InGa2Te2Se [Cm] by rev-vdW-DF2 -> formation energy -0.36 eV/atom
Mn₃Sr₈N₉ [P2₁/c] by r2SCAN -> formation energy -0.89 eV/atom
PuUK₂O₆ [Fm-3m] by r2SCAN+U -> formation energy -3.01 eV/atom
HfTiCAs [P6₃mc] by HSE06 -> formation energy -1.04 eV/atom